Calculations on Ba1 O12 Pu3 Rb2 [R-3m, no. 166] with DFT-HSE06 yield a calculated bandgap energy of 2.80 eV. With r2SCAN+rVV10, we obtain for Np3 S8 Sn1 Tl2 [R3m, no. 160] a calculated bandgap energy of 0.71 eV. With DFT-r2SCAN, we obtain for Au2 Nb4 Ta5 [P-1, no. 2] a calculated bandgap energy of 0.00 eV. Calculations on Sc2Se3 [R-3m] with DFT-HSE06 yield a calculated bandgap energy of 1.98 eV. When Sc2Se3 (Fddd) is measured, the band gap is 2.13 eV. Calculations on Al2 N2 O1 S1 Zn2 [Pm, no. 6] with PBE0-1/3 yield a calculated bandgap energy of 3.46 eV. Calculations on otavite (CdCO3) [R-3c, no. 167] with r2SCAN+rVV10 yield a calculated bandgap energy of 3.49 eV. Calculations on Ga3 In1 P4 [R3m, no. 160] (on the lattice of InGa3As4) with DFT-HSE06 yield a calculated bandgap energy of 1.18 eV. Calculations on NaCaAs3O9 [P-1] with DFT-HSE06 yield a calculated bandgap energy of 5.15 eV. With DFT-HSE06, we obtain for C20H10Cl2N2O2 [P-1, no. 2] a calculated bandgap energy of 2.04 eV. With r2SCAN+rVV10, we obtain for C4H15N5O5S [P-1] a calculated bandgap energy of 4.67 eV. With r2SCAN+rVV10, we obtain for C5H11N [P2_1/c, no. 14] a calculated bandgap energy of 4.64 eV. Calculations on Al4 Ni3 Rh1 [P4/mmm, no. 123] with DFT-HSE06 yield a calculated bandgap energy of 0.00 eV. Calculations on MgScInS4 [Imma] with r2SCAN+rVV10 yield a calculated bandgap energy of 1.11 eV. With DFT-HSE06, we obtain for Ag1 Br4 Ga1 Hg1 [I-4, no. 82] a calculated bandgap energy of 2.36 eV. Calculations on K1 Te2 Zr6 [I4/mmm, no. 139] with r2SCAN+rVV10 yield a calculated bandgap energy of 0.00 eV. Calculations on full-Heusler Ru2VGe with r2SCANh yield a calculated bandgap energy of 0.00 eV. Calculations on BaP [P-62m] with DFT-HSE06 yield a calculated bandgap energy of 1.28 eV. Calculations on Ce1 Pt1 Sb1 [F-43m, no. 216] with DFT-HSE06 yield a calculated bandgap energy of 0.90 eV. With DFT-r2SCAN, we obtain for O2 Zr1 [R-3m, no. 166] a calculated bandgap energy of 4.36 eV. In experiments on O2 Zr1 (phase not stated), the band gap is 5.8 eV (indirect). With DFT-HSE06, we obtain for the (001) surface of Mg2Sc2Zr [I4/mmm] (11.0 Å film) a calculated bandgap energy of 0.00 eV. Calculations on Se1 Sn1 Te3 Ti1 [P3m1, no. 156] with DFT (LDA) yield a calculated bandgap energy of 0.00 eV. With r2SCAN+U, we obtain for Co1 Hf2 O5 [Cmc2_1, no. 36] a calculated bandgap energy of 1.96 eV. With DFT-HSE06, we obtain for C1 Ge2 Si5 [I-4, no. 82] a calculated bandgap energy of 0.82 eV. Calculations on Br2 Ga1 I1 [P-1, no. 2] (at 2 GPa) with HSE06+D3 yield a calculated bandgap energy of 3.62 eV.